Compound, Symmetry, experiment, Theory, Remark, Result
Ba2SrSc2O6, I4/mmm, -, DFT (r2SCAN), -, convex hull distance ΔE_hull 0.0 meV per atom; cohesive energy E_c 6.18 eV per atom; ρ 5.18 g/cm^3
Li2AgRhCl6, #146, -, DFT (r2SCAN), -, convex hull distance ΔE_hull 23 meV per atom; cohesive energy E_c 3.21 eV per atom; ρ 3.61 g/cm^3
Cs2CaCuBr5, #36, -, r2SCAN+rVV10, -, convex hull distance ΔE_hull 36 meV per atom; cohesive energy E_c 3.46 eV per atom; ρ 4.09 g/cm^3
ZnTiO3, Cmc21, ZnTiO3 (R-3): density = 5.16 g/cm³, DFT (r2SCAN), -, convex hull distance ΔE_hull 69 meV per atom; cohesive energy E_c 5.53 eV per atom; ρ 5.08 g/cm^3
Ca2P2S6, #12, -, r2SCAN+rVV10, -, convex hull distance ΔE_hull 78 meV per atom; cohesive energy E_c 4.18 eV per atom; ρ 2.29 g/cm^3
Na4PuMo4O16, #88, -, r2SCAN+U, -, convex hull distance ΔE_hull 0.0 meV per atom; ρ 4.33 g/cm^3
Mn3O5(OH), #8, -, r2SCAN+U, -, convex hull distance ΔE_hull 17 meV per atom; ρ 4.69 g/cm^3
Na2ScCrF8, Cmmm, -, r2SCAN+U, -, convex hull distance ΔE_hull 41 meV per atom; ρ 3.12 g/cm^3
Na3Ce2PrS6, #12, -, DFT (r2SCAN), 4f levels left out, convex hull distance ΔE_hull 0.0 meV per atom; ρ 3.79 g/cm^3; net magnetisation (Pr-4f moments not included) 2 μB per formula unit
Ra2Ca2Bi2O, #139, -, r2SCAN+rVV10, -, convex hull distance ΔE_hull 0.0 meV per atom; cohesive energy E_c 3.96 eV per atom; ρ 7.03 g/cm^3; E_form (SOC) -1.704 eV per atom
Rb2AgSbS4, P21/c, -, r2SCAN+rVV10, -, convex hull distance ΔE_hull 0.0 meV per atom; cohesive energy E_c 3.28 eV per atom; ρ 3.87 g/cm^3; E_form (SOC) -0.787 eV per atom
Rb3GeSe3, #12, -, r2SCAN+rVV10, -, convex hull distance ΔE_hull 0.0 meV per atom; cohesive energy E_c 3.27 eV per atom; ρ 3.95 g/cm^3